{"compound": "C15H15BrN4", "space_group": "P21/m", "method": "r2SCAN+rVV10", "number of 2p electrons per carbon atom in filled states": 2.8, "centre of gravity of the occupied C 2p states with respect to the top of the valence band [eV]": -5.09, "number of 1s electrons per hydrogen atom in filled states": 0.7, "centre of gravity of the occupied H 1s states with respect to the top of the valence band [eV]": -5.72, "number of 2p electrons per nitrogen atom in filled states": 3.3, "centre of gravity of the occupied N 2p states with respect to the top of the valence band [eV]": -5.11}